compound  symmetry  functional  vibrational entropy (50 K) [J/(mol K)]  vibrational entropy (100 K) [J/(mol K)]  vibrational entropy (200 K) [J/(mol K)]  vibrational entropy (298 K) [J/(mol K)]  vibrational entropy (600 K) [J/(mol K)]  vibrational entropy (1000 K) [J/(mol K)]
tetragonal NiSrOS  P4/nmm  r2SCAN  11.6  36.4  82.8  116.8  182.8  232.8
zavaritskite (bismuth oxyfluoride) (BiOF)  -  r2SCAN  11.4  33.0  68.4  93.9  143.1  180.9
orthorhombic Y2SrSe4  Cmcm  r²SCAN+rVV10  36.4  105.7  207.2  273.0  392.7  481.6
Rb3Ru2Cl9  P63/mmc  r²SCAN+rVV10  81  202  386  512  748  924